ThSiS4 in I41/acd, tetragonal; r²SCAN; cell volume (Z = 16): 2337 Å³; volume per atom: 24.34 Å³
GaAl3P2Sb2 in P-4m2, tetragonal; PBEsol; volume of the unit cell (8 atoms): 195.0 Å³
Cs2Rb2BeAs2 in R-3m; r²SCAN; volume of the conventional unit cell (hexagonal axes, 21 atoms): 865.0 Å³; volume per atom: 41.19 Å³
NaMg2Hf3 in P-6m2, hexagonal; r2SCAN+rVV10; unit cell volume: 141.1 Å³; number of atoms in the cell: 6